Computed values

## EuRu₂P₂ in I4/mmm
r2SCAN meta-GGA results
magnetic moment per formula unit: 6.86 μB

## Cs3CuCoO5 in P-1
r2SCAN meta-GGA results
magnetic moment per formula unit: 0.00 μB